We ran DFT (r2SCAN) on ScZr5 (Amm2) and found that its interstitial electron count per f.u. is 0.04.